PBEsol gives CdHg4Se5 (space group I-4) a unit cell volume (20 atoms) of 573.9 Å³. MACE-MPA-0 (machine-learned potential) gives CdWN2 (space group P63/mmc, No. 194) (remark: doubtful: it relaxed to a cell whose proportions differ from the given one's by over 8%) a cell volume (8 atoms) of 98.34 Å³ and a volume per atom of 12.29 Å³. r2SCAN predicts that LiRu8N (space group P3m1, No. 156) has a cell volume V (Z = 1) of 126.9 Å³ and a volume per atom of 12.69 Å³. PET-OMat-S+D3(BJ) (machine-learned potential) predicts that Li2BaSe2 (space group P-3m1, No. 164) has a unit cell volume (5 atoms) of 123.2 Å³. r2SCAN+D3(BJ) gives Ga2TeSe (space group Cm, No. 8) a volume of the conventional unit cell of 659.8 Å³ and a number of atoms in the cell of 24. r2SCAN+D3(BJ) gives Ti4Ta4SeS3 (space group I4mm, No. 107) a volume of the unit cell of 407.3 Å³ and a number of formula units Z of 2. r2SCAN+rVV10 predicts that CsRbPa2S6 (space group P21/m, No. 11) has a conventional cell volume of 598.0 Å³, a number of formula units Z of 2 and a volume per atom of 29.90 Å³. revTPSS gives Ba3GeO (space group Pm-3m) a unit cell volume of 153.7 Å³ and a number of atoms in the cell of 5. SevenNet-l3i5 (machine-learned potential) predicts that BSb (space group P42/mnm, No. 136) has a unit-cell volume of 150.8 Å³, a number of atoms in the cell of 8 and a volume per atom of 18.84 Å³. MACE-MPA-0 (machine-learned potential) gives AuAgCd2 (space group Fm-3m, No. 225) a unit cell volume (Z = 4) of 309.3 Å³ and a volume per atom of 19.33 Å³. PBE predicts that B20 NiSi has a cell volume V (Z = 4) of 92.30 Å³. PBEsol gives BaSc2NbO6 (space group R32, No. 155) a unit-cell volume (hexagonal axes, Z = 3) of 390.9 Å³.